Q: What does HSE give for a hydrogen interstitial defect (H_i) in GaAl2N3 (space group Cm, monoclinic)?
A: The transition level (+1/−1) above Ev is 2.92 eV and the transition level (+1/−1) below Ec is 1.76 eV.

Q: What does HSE give for substitutional carbon on the oxygen site (C_O) in CsOH (space group Pnma, orthorhombic) (remark: further charges may be stable)?
A: The transition level (+4/+2) above Ev is 2.01 eV, the transition level (+4/+2) below Ec is 3.41 eV, the double donor level (+2/+1) above Ev is 3.31 eV, the double donor level (+2/+1) below Ec is 2.11 eV, the donor level (+1/0) above Ev is 3.71 eV and the donor level (+1/0) below Ec is 1.72 eV.

Task: estimate the HSE result for substitutional germanium on the tantalum site (Ge_Ta) in a-O71.43Ta28.57 (avg. over sites) (remark: this method failed its lab check; a learned potential made the glass).
Answer: transition level (−1/−3) above Ev 3.99 eV and transition level (−1/−3) below Ec 0.89 eV

Q: What does r2SCAN with HSE06 band edges give for substitutional nitrogen on the oxygen site (N_O) in Ba2Bi2O5 (space group P21/c, monoclinic) (2a (0, 0, 0)) (remark: further charges may be stable)?
A: The transition level (+3/−1) above Ev is 1.32 eV and the transition level (+3/−1) below Ec is 1.61 eV.

Q: What does PBE0 give for the complex formed by substitutional nitrogen on the oxygen site and substitutional aluminum on the gallium site (N_O–Al_Ga) in beta-Ga2O3 (remark: Al_Ga–N_O(+3) has rearranged away from the named sites)?
A: The transition level (+3/+1) above Ev is 1.44 eV.

Task: estimate the r2SCAN with HSE06 band edges result for Li on Zn's site in ZnAu2F8 (space group P21/c) (remark: further charges may be stable).
Answer: acceptor level (0/−1) above Ev 1.49 eV and acceptor level (0/−1) below Ec 2.43 eV

Q: What does HSE give for Cl on O's site in amorphous HfAl2O5 (mean over sites) (remark: this method failed its lab check; a learned potential made the glass; the carrier often lies away from the defect)?
A: The donor level (+1/0) above Ev is 4.80 eV, the donor level (+1/0) below Ec is 0.93 eV, the acceptor level (0/−1) above Ev is 4.54 eV, the acceptor level (0/−1) below Ec is 1.19 eV, the transition level (+1/−1) above Ev is 4.67 eV and the transition level (+1/−1) below Ec is 1.06 eV.

Q: What does HSE give for substitutional silicon on the gallium site (Si_Ga) in Ag2InGaS4 (space group I-4, tetragonal)?
A: The donor level (+1/0) above Ev is 1.80 eV and the donor level (+1/0) below Ec is 0.03 eV.

Q: What does HSE give for substitutional magnesium on the indium site (Mg_In) in Ag2In2TeSe3 (space group C2, monoclinic)?
A: The acceptor level (0/−1) above Ev is 0.05 eV and the acceptor level (0/−1) below Ec is 0.88 eV.

Q: What does HSE give for C on N's site in Zn2SnSiN4 (space group Pmn21) (site 4b at 0.22 0.82 0.89) (remark: further charges may be stable)?
A: The acceptor level (0/−1) above Ev is 1.09 eV and the acceptor level (0/−1) below Ec is 1.47 eV.

Q: What does r2SCAN with HSE06 band edges give for interstitial Al in InAl2P3 (space group Cc) (remark: further charges may be stable)?
A: The triple donor level (+3/+2) above Ev is 1.20 eV, the triple donor level (+3/+2) below Ec is 1.12 eV, the double donor level (+2/+1) above Ev is 1.58 eV, the double donor level (+2/+1) below Ec is 0.73 eV, the donor level (+1/0) above Ev is 2.28 eV and the donor level (+1/0) below Ec is 0.04 eV.

Task: estimate the HSE result for a hydrogen interstitial defect (H_i) in Li3HoSb2 (space group P-3m1, trigonal) (remark: 4f levels left out).
Answer: acceptor level (0/−1) above Ev 0.00 eV and acceptor level (0/−1) below Ec 0.14 eV

Q: What does PBE0 give for the complex formed by a lanthanum vacancy and substitutional strontium on the lanthanum site (V_La–Sr_La) in hexagonal La2O3 (space group P-3m1, trigonal) (remark: the host may rearrange around Sr_La–v_La(-2))?
A: The transition level (−2/−4) above Ev is 2.19 eV.

Q: What does HSE give for substitutional fluorine on the sulfur site (F_S) in LaGaOS2 (space group Pbcm, orthorhombic) (4d position, fractional coordinates 0.34, 0.51, 0.25)?
A: The transition level (+1/−1) above Ev is 2.24 eV and the transition level (+1/−1) below Ec is 0.80 eV.

Q: What does r2SCAN with HSE06 band edges give for substitutional nitrogen on the oxygen site (N_O) in thortveitite (Sc2Si2O7) (space group C2/m, monoclinic) (Wyckoff 4i, at 0.39 0 0.72 in direct coordinates) (remark: further charges may be stable)?
A: The triple donor level (+3/+2) above Ev is 1.24 eV, the triple donor level (+3/+2) below Ec is 5.15 eV, the double donor level (+2/+1) above Ev is 1.35 eV, the double donor level (+2/+1) below Ec is 5.04 eV, the donor level (+1/0) above Ev is 1.54 eV and the donor level (+1/0) below Ec is 4.85 eV.

Task: estimate the PBE0 result for the complex formed by substitutional zirconium on the hafnium site and substitutional yttrium on the hafnium site (Zr_Hf–Y_Hf) in ferroelectric orthorhombic HfO2.
Answer: donor level (+1/0) above Ev 0.85 eV and acceptor level (0/−1) above Ev 0.95 eV